DFT results

rock-salt strontium telluride (Fm-3m) by r²SCAN -> magnetic moment 0.00 μB/formula unit
BiIrMo3O12 (R-3) by r²SCAN -> magnetic moment 0.00 μB/formula unit
Ni3Si (Pm-3m) by optB86b-vdW -> magnetic moment 0.00 μB/formula unit
FeCo4Al5 (P4/mmm) by r²SCAN -> magnetic moment 0.00 μB/formula unit
SnFe2I6 (C2/m) by B3LYP (remark: another spin order may be lower) -> magnetic moment 8.00 μB/formula unit
Li3PdH3 (P4/mmm) by r²SCAN -> magnetic moment 0.00 μB/formula unit
Li3Be2Si2 (R-3m) by r²SCAN -> magnetic moment 0.00 μB/formula unit
CrCoIr6 (P4/mmm) by r²SCAN -> magnetic moment 1.62 μB/formula unit
VCo2Ir (P4/mmm) by r²SCAN -> magnetic moment 1.7 μB/formula unit
chromium(II) bromide (CrBr2) (P-3m1) by LDA (VWN) (remark: another spin order may be lower) -> magnetic moment 4.00 μB/formula unit
CrFe6Al5 (Cmmm) by r²SCAN -> magnetic moment 0.00 μB/formula unit
SrPbYTaO6 (R3) by r²SCAN -> magnetic moment 0.00 μB/formula unit